* Zn$_3$In$_2$Se$_6$ (No. 146), Se$_\text{In}$, site 3a: 0 0 0.16: DFT-HSE06 E(+/0) - E$_{VBM}$ 0.73 eV, E$_{CBM}$ - E(+/0) 1.16 eV, E(0/-) - E$_{VBM}$ 1.04 eV, E$_{CBM}$ - E(0/-) 0.84 eV
* ScTiCoRh (P4mm): DFT-r2SCAN absolute value of eQV_zz/h at the titanium nucleus 1.38 MHz, highest zero-field quadrupole resonance frequency of the Ti nuclei 0.296 MHz, electric field gradient (EFG) V$_{zz}$ at cobalt nuclei 1.28 ×10²¹ V/m², Co-site field-gradient asymmetry parameter 0.00, absolute value of eQV_zz/h at the cobalt nucleus 13.0 MHz, highest zero-field quadrupole resonance frequency of the Co nuclei 2.78 MHz